r²SCAN gives Hf3TiO8 [P-1] (remark: without LO-TO splitting) an ω_max(Γ) of 784 cm⁻¹.